DFT results

1. beryllium telluride (BeTe) (F-43m): G₀W₀@r²SCAN one-shot GW band gap 3.24 eV [observed: band gap 2.8 eV]
2. In5ScN6 (P31m): DFT-PBEsol (remark: doubtful: two programs disagree under PBEsol) ΔEf -0.28 eV per atom
3. 4H-silicon carbide, complex formed by Cl on the C site and a H interstitial defect (Cl_C–H_i): DFT-HSE06 (1+/2+) CTL above the VBM 2.26 eV, (1+/2+) CTL below the CBM 0.88 eV, (0/1+) CTL above the VBM 2.62 eV, (0/1+) CTL below the CBM 0.52 eV, (1-/0) CTL above the VBM 3.01 eV, (1-/0) CTL below the CBM 0.13 eV
4. Cs3TiBr7 (P4/mbm): r²SCAN+rVV10 Vzz(Ti) -0.67 ×10²¹ V/m², η of the EFG at Ti 0.48, absolute value of eQV_zz/h at the titanium nucleus 3.97 MHz, highest NQR transition frequency for Ti 0.831 MHz
5. SrAlBi2 (P4/mmm): PET-MAD-S 1.6 (machine-learned potential) ΔEf -0.33 eV per atom
6. palladium sulfite (PdSO3) (P21/m), n-type conduction: HSE06+SOC max. power factor/τ (T = 300 K) 13 ×10¹⁰ W/(m K² s), max. power factor/τ (T = 600 K) 26 ×10¹⁰ W/(m K² s), max. power factor/τ (T = 900 K) 41 ×10¹⁰ W/(m K² s)
7. WZnAl2 (I-4m2): LDA+SOC V/N 14.1 Å^3/atom
8. MgSe2 (R-3m), +3.6% (0001) biaxial strain, out-of-plane dimension fixed: DFT-HSE06 ⟨dNN⟩ 2.523 angstrom, d_min(Se–first shell) 2.383 angstrom, maximum first-shell bond length around selenium 2.383 angstrom